MnSn2F6 [P-3m1]; r²SCAN+U+rVV10; magnetic moment: 0.6 Bohr magnetons per atom
F8NiY2(110) surface [C2/m], thickness t = 11.0 Å; DFT-HSE06; magnetic moment: 0.2 Bohr magnetons per atom